## KMnP2Se7 in P1, #1
r2SCAN+rVV10 results
E_hull: 40 meV per atom
cohesive energy: 3.24 eV/atom
N(E_F): 0.09 per eV per atom
unenhanced Sommerfeld coefficient γ: 2.4 mJ/(mol K²)
density: 4.02 g/cm³

## RhCoInAl in F-43m, #216
PBEsol+DMFT results
electronic heat capacity coefficient: 8.048 mJ/(mol K²)

## Ca5SnSe6 in C2/m, #12
r2SCAN+rVV10 results
vibrational entropy S_vib at T = 50 K: 48 J/(mol K)
vibrational entropy S_vib at T = 100 K: 158 J/(mol K)
vibrational entropy S_vib at T = 200 K: 329 J/(mol K)
vibrational entropy S_vib at T = 298 K: 442 J/(mol K)
vibrational entropy S_vib at T = 600 K: 646 J/(mol K)
vibrational entropy S_vib at T = 1000 K: 797 J/(mol K)

## DyZn3 in Pnma, #62
r2SCAN meta-GGA results
E_hull: 0.0 meV per atom
N(E_F): 0.42 per eV per atom
unenhanced Sommerfeld coefficient γ: 3.96 mJ/(mol K²)
density: 8.34 g/cm³

## UNSe in P4/nmm
r2SCAN meta-GGA results
E_hull: 0.0 meV per atom
cohesive energy: 5.91 eV/atom
N(E_F): 0.53 per eV per atom
unenhanced Sommerfeld coefficient γ: 3.78 mJ/(mol K²)
density: 10.54 g/cm³
formation enthalpy with spin-orbit coupling: -1.702 eV/atom

## Nb5Au4Si4 in I4/m, #87
r2SCAN meta-GGA results
E_hull: 60 meV per atom
cohesive energy: 5.38 eV/atom
N(E_F): 0.41 per eV per atom
unenhanced Sommerfeld coefficient γ: 12.6 mJ/(mol K²)
density: 10.66 g/cm³
formation enthalpy with spin-orbit coupling: -0.435 eV/atom

## SrAl12 in I4/mmm
r2SCAN meta-GGA results
E_hull: 51 meV per atom
cohesive energy: 3.50 eV/atom
N(E_F): 0.41 per eV per atom
unenhanced Sommerfeld coefficient γ: 12.5 mJ/(mol K²)
density: 2.90 g/cm³

## BaPd2AuP in P4/nmm, #129
r2SCAN meta-GGA results
E_hull: 25 meV per atom
cohesive energy: 4.17 eV/atom
N(E_F): 0.58 per eV per atom
unenhanced Sommerfeld coefficient γ: 6.80 mJ/(mol K²)
density: 9.29 g/cm³
formation enthalpy with spin-orbit coupling: -0.762 eV/atom

## WV2S2Se4 in Cm, on the lattice of WMo2S2Se4
PBEsol+DMFT results
electronic heat capacity coefficient: 18.504 mJ/(mol K²)

## La3Ir2Ga3 in C2/m, #12
r2SCAN meta-GGA results
E_hull: 73 meV per atom
cohesive energy: 5.09 eV/atom
N(E_F): 0.41 per eV per atom
unenhanced Sommerfeld coefficient γ: 7.76 mJ/(mol K²)
density: 8.74 g/cm³
formation enthalpy with spin-orbit coupling: -0.757 eV/atom

## Y3ScPd4 in Pmmm, #47
r2SCAN meta-GGA results
E_hull: 39 meV per atom
cohesive energy: 4.98 eV/atom
N(E_F): 0.59 per eV per atom
unenhanced Sommerfeld coefficient γ: 11.04 mJ/(mol K²)
density: 7.45 g/cm³

## Hf6CuAl2 in P-62m, #189
r2SCAN meta-GGA results
E_hull: 13 meV per atom
cohesive energy: 5.74 eV/atom
N(E_F): 0.72 per eV per atom
unenhanced Sommerfeld coefficient γ: 15.30 mJ/(mol K²)
density: 11.14 g/cm³
formation enthalpy with spin-orbit coupling: -0.274 eV/atom

## amorphous Co0.46Fe0.29Ta0.05B0.2
r2SCAN meta-GGA results
remark: a learned potential made the glass
S_vib at T = 300 K: 3.08 k_B per atom
zero point energy E_ZP: 47.5 meV per atom

## Sr2Ca6Pd in Fm-3m, #225
r2SCAN meta-GGA results
E_hull: 15 meV per atom
cohesive energy: 2.42 eV/atom
N(E_F): 0.57 per eV per atom
unenhanced Sommerfeld coefficient γ: 12.06 mJ/(mol K²)
density: 2.30 g/cm³

## TaRhIrCu in F-43m
r2SCAN meta-GGA results
E_hull: 26 meV per atom
cohesive energy: 6.59 eV/atom
N(E_F): 0.16 per eV per atom
unenhanced Sommerfeld coefficient γ: 1.48 mJ/(mol K²)
density: 15.62 g/cm³
formation enthalpy with spin-orbit coupling: -0.492 eV/atom

## Hf2Co3Fe in R-3m
PBEsol+DMFT results
electronic heat capacity coefficient: 39.696 mJ/(mol K²)